Calculated properties

With HSE, we obtain for KBiO2 (C2/c) a cell volume of 315.2 Å³ and a number of atoms in the cell of 16.

With HSE, we obtain for Cu3POSe3 (Cm) a cell volume of 309.6 Å³ and a number of atoms in the cell of 16.

With r²SCAN, we obtain for BaYCuO3 (Cmce) a cell volume (Z = 8) of 799.7 Å³.

Calculations on Mo2MnB4 (Immm) with r²SCAN yield a cell volume of 131.9 Å³, a number of atoms in the cell of 14 and a volume per atom of 9.420 Å³.

Calculations on Pd3Tl2Se2 (R-3m) with r²SCAN yield a cell volume (hexagonal axes) of 447.0 Å³, a number of formula units Z of 3 and a volume per atom of 21.29 Å³.

With GGA-PBE, we obtain for MoFe3B3 (Cmcm) a cell volume (Z = 4) of 258.7 Å³ and a volume per atom of 9.240 Å³.

With r2SCAN+rVV10, we obtain for CsAl2S3Br (C2) a cell volume of 437.6 Å³, a number of formula units Z of 2 and a volume per atom of 31.26 Å³.

With GGA-PBEsol, we obtain for HgZnS2 (P3m1) a cell volume of 88.79 Å³ and a number of formula units Z of 1.

Calculations on Zr8Ti4In4C6Bi3As (P-3m1) with GGA-PBEsol yield a cell volume of 943.3 Å³ and a number of formula units Z of 2.

Calculations on BaPbTi2O6 (Pmm2) with PBE+U yield a cell volume of 130.9 Å³ and a number of formula units Z of 1.

With GGA-PBE, we obtain for HfTaN2 (P-6m2) a cell volume (Z = 1) of 45.69 Å³.

Calculations on Hf3GeN (Cmcm) with PET-MAD-S 1.6 (machine-learned potential) yield a cell volume of 321.7 Å³ and a number of atoms in the cell of 20.